Simulation summary

DFT (LDA) predicts that AlIn7Te2Se3S3 (space group P3m1) has an energy of mixing from In8Te2Se3S3 and Al8Te2Se3S3 in the P3m1 structure of 7.586 meV/atom.